First-principles data

- Ti₂AlN(0001)/Bi₂O₂Se(103) stack: r²SCAN+rVV10 shortest distance across 1.95 Å
- Ag₃(PF₆)F₂ (space group C222, no. 21): r²SCAN+rVV10 hole mass (along a) 5.3 m_e, hole mass (along c) 10 m_e, hole mass (along b) 31 m_e
- Rb₃Mn₂GeCl₉ (space group P3̄m1, no. 164): r²SCAN+U+rVV10 net magnetic moment 0.0 μB/atom
- HgIn₄As₄Se (space group R3m, no. 160), Mg_In center, site 3a at 0 0 0.6: HSE06 transition level above valence band (0/-1) 0.03 eV, transition level below conduction band (0/-1) 0.27 eV
- Te2SeO7 (space group Pmn21), Al on Te's site, in equilibrium with the phases into which the crystal would decompose: r²SCAN+rVV10 with HSE06 band edges (remark: further charges may be stable) formation energy with Fermi level at valence band top (charge -1) 3.13 eV, formation energy with Fermi level at valence band top (charge -3) 7.33 eV
- In2GeTe4 (space group I-42m): r²SCAN+rVV10 colour CIELAB (L*) 67, colour CIELAB (a*) -3, colour CIELAB (b*) -2, colour CIELAB (C*) 4
- CaGa₂Si₂As₂ (space group R3̄m, no. 166), temperature: 300: r2SCAN lattice thermal conductivity in its best direction at 300 K by the Boltzmann equation in r2SCAN 16.01 W/(m K), mean lattice thermal conductivity with one isotope of each element at 300 K by the Boltzmann equation in r2SCAN 14.21 W/(m K), share of the heat-carrying phonons' scattering that is by four-phonon collisions at 300 K by the Boltzmann equation in r2SCAN 8.2 %, free path beyond which half of the heat is carried at 300 K by the Boltzmann equation in r2SCAN 39.2 nm, lattice thermal conductivity along a at 300 K by the Boltzmann equation in r2SCAN 16.01 W/(m K), lattice thermal conductivity along b at 300 K by the Boltzmann equation in r2SCAN 16.01 W/(m K)
- Y3Ga11 (space group Immm): r2SCAN reflectance (450 nm) 65 %, reflectance (550 nm) 67 %, reflectance (633 nm) 68 %, reflectance (650 nm) 68 %
- Ta₂WAl (space group Fm3̄m, no. 225): MS2 volume 17 Å³/atom
- KCu₂TaS₄ (space group Ama2, no. 40): r2SCAN energy above hull 0.0 meV/atom, cohesive energy 4.56 eV/atom, density 4.17 g/cm³, formation energy with spin-orbit coupling -1.005 eV/atom
- Al₇PAs₂Sb₄ (space group R3m, no. 160), at 2 GPa: GW (G0W0 from PBEsol) calculated band gap 1.2 eV
- Zr₂Ta₃NbN₂ (space group P4mm, no. 99): PET-OMat-S (machine-learned potential) shear modulus (Hill average) 72.57 GPa, Young's modulus (Hill average) 193.2 GPa, elastic constant C11 270.6 GPa, elastic constant C12 134.7 GPa, elastic constant C13 147.4 GPa, elastic constant C33 326.0 GPa
- LaCu₂Sn₂ (space group C2/m, no. 12): r2SCAN nearest neighbours (Cu–Sn) 2.58 Å, nearest neighbours (La–Cu) 3.19 Å
- RbNaCuF₆ (space group Ima2, no. 46): r2SCAN electrons per atom (filled shells, Rb 4p) 6.0, band centre from the Fermi level (filled shells, Rb 4p) -7.02 eV, electrons per atom (filled shells, Cu 3d) 8.6, band centre from the Fermi level (filled shells, Cu 3d) -4.47 eV, electrons per atom (filled shells, F 2p) 5.6, band centre from the Fermi level (filled shells, F 2p) -2.25 eV
- C₆H₂₈As₄N₂O₂₀Zn₄ (space group P1̄, no. 2): HSE06 calculated band gap 5.3 eV
- SrAgIrF₆ (space group P3̄1c, no. 163): r²SCAN shifted to the HSE06 gap refractive index at long wavelengths 1.70, electronic permittivity 2.89, refractive index at 589 nm 1.72, birefringence at long wavelengths 0.037, birefringence at 589 nm 0.042, Abbe number 39